Calculated properties

At the r2SCAN+rVV10 level, Ba8Ag7PbTe8F8 [I-4m2] shows a unit cell volume of 1621 Å³ and a number of atoms in the cell of 64.

At the DFT (r2SCAN) level, L12 PbPt3 shows a unit cell volume of 68.57 Å³, a number of atoms in the cell of 4 and a volume per atom of 17.14 Å³.

According to DFT (r2SCAN), Ag2TlSe2 [I4/mmm] has a unit-cell volume (10 atoms) of 245.2 Å³.

According to PET-MAD-S 1.6 (machine-learned potential), rock-salt ScS has a unit cell volume (Z = 4) of 141.6 Å³ and a volume per atom of 17.70 Å³.

According to DFT (r2SCAN), 4H-SiC has a cell volume V (8 atoms) of 82.65 Å³.

At the revPBE level, Ge2Si [P3m1] shows a unit cell volume of 138.4 Å³ and a number of formula units Z of 2.

At the hybrid DFT (HSE06) level, CaP3 [C2/m] shows a conventional cell volume of 649.0 Å³, a number of formula units Z of 8 and a volume per atom of 20.28 Å³.

At the DFT (PBEsol) level, Ni3Co5Ge4 [Pmm2] shows a volume of the conventional unit cell of 134.6 Å³ and a number of formula units Z of 1.

According to DFT (r2SCAN), Ni3CoB4 [Cm] has a unit-cell volume (16 atoms) of 125.2 Å³.

According to EAM (force field), AlAg2Ti [Fm-3m] has a unit-cell volume of 286.9 Å³ and a number of formula units Z of 4.

According to DFT (PBE), CSn5 [P3m1] has a unit-cell volume of 176.8 Å³ and a number of formula units Z of 1.

At the DFT (r2SCAN) level, Ni4Mn4H [I4/mmm] shows a unit cell volume (18 atoms) of 203.4 Å³ and a volume per atom of 11.30 Å³.

At the DFT (r2SCAN) level, Ni3O [P6322] (remark: doubtful) shows a unit cell volume of 82.97 Å³, a number of formula units Z of 2 and a volume per atom of 10.37 Å³.

According to DFT (PBE), In3Ag5Cu2 [Pm] has a cell volume of 192.1 Å³, a number of atoms in the cell of 10 and a volume per atom of 19.21 Å³.

According to DFT (r2SCAN), IrCs2H4F10 [P21/c] has a volume of the unit cell (Z = 2) of 510.3 Å³.

At the DFT (r2SCAN) level, ReW2Ba2CsO12 [P2/c] shows a unit cell volume of 1302 Å³ and a number of atoms in the cell of 72.

At the PET-OMat-S (machine-learned potential) level, NiTaP [P-6m2] shows a unit-cell volume of 40.52 Å³, a number of atoms in the cell of 3 and a volume per atom of 13.51 Å³.

At the DFT (r2SCAN) level, Ag3AsSe4 [P-43m] shows a cell volume V (8 atoms) of 209.4 Å³.

At the DFT (r2SCAN) level, Cu2Cd4S5O [C2/m] (remark: doubtful: it relaxed to a cell whose proportions differ from the given one's by over 8%) shows a cell volume V of 448.1 Å³ and a number of formula units Z of 2.

At the PET-MAD-S 1.6 (machine-learned potential) level, LiMgTe2 [Amm2] shows a volume of the unit cell of 227.9 Å³, a number of formula units Z of 2 and a volume per atom of 28.49 Å³.

According to PET-OMAD-S (machine-learned potential), AlGaInBP4 [I-4] has a conventional cell volume (16 atoms) of 300.6 Å³ and a volume per atom of 18.79 Å³.

At the DFT (r2SCAN) level, PdMoTi2 [P4/mmm] shows a unit-cell volume (Z = 1) of 62.51 Å³.

According to DFT (r2SCAN), Pt4Ni3 [R3] has a unit cell volume (hexagonal axes) of 285.2 Å³ and a number of atoms in the cell of 21.

According to r2SCAN+D3(BJ), AuAgCl4 [C2/m] has a volume of the unit cell (12 atoms) of 306.6 Å³.

According to DFT (r2SCAN), BeBC3N3 [R3m] has a conventional cell volume (hexagonal axes, 24 atoms) of 419.5 Å³.

According to B3PW91, CuAu-ordered CuGaS2 [P-4m2] has a conventional cell volume of 76.10 Å³, a number of atoms in the cell of 4 and a volume per atom of 19.02 Å³.

According to DFT-LDA, Li2H4O2BrI [Pmm2] has a cell volume (10 atoms) of 128.4 Å³ and a volume per atom of 12.84 Å³.

According to DFT (PBEsol), AlAu3Sr2Si4 [P-4m2] has a unit cell volume of 193.9 Å³, a number of atoms in the cell of 10 and a volume per atom of 19.39 Å³.

According to DFT (PBE), GaCr4B4 [Immm] has a unit cell volume of 162.5 Å³ and a number of formula units Z of 2.

According to DFT (PBE), Ho2MnGa10 [I4/mmm] has a cell volume of 498.2 Å³ and a number of atoms in the cell of 26.

According to DFT (r2SCAN), Ba2Au15Sn2 [R-3m] has a volume of the conventional unit cell (hexagonal axes, Z = 3) of 1202 Å³.

At the DFT (r2SCAN) level, AlNaSe2 [Cc] shows a conventional cell volume of 1590 Å³, a number of atoms in the cell of 64 and a volume per atom of 24.84 Å³.